* InTi5Te8 [C2/m]: r²SCAN+rVV10 density of states at the Fermi level with spin-orbit coupling 0.39 per eV per atom
* CaAu4Ge [Pmma]: r²SCAN density of states at the Fermi level with spin-orbit coupling 0.35 per eV per atom